DFT results

According to PBE, K3ZnHg2Sb3 [R32] has a conventional cell volume (hexagonal axes, Z = 3) of 962.4 Å³.
At the r2SCAN+U level, Rb3CuNi2F9 [C2/m] shows a conventional cell volume of 409.8 Å³, a number of formula units Z of 2 and a volume per atom of 13.66 Å³.
At the r2SCAN level, Sc2HCl2 [P-3m1] shows a volume of the conventional unit cell (5 atoms) of 92.50 Å³.
At the MS-B86bl level, Ba4Co [Pm-3m] shows a unit cell volume of 249.3 Å³ and a number of atoms in the cell of 5.